r²SCAN+rVV10 gives W8TaInSe6S12 [P63/mmc] a density of 7.02 g/cm³, an energy above competing phases of 38 meV/atom and a cohesive energy of 5.49 eV/atom.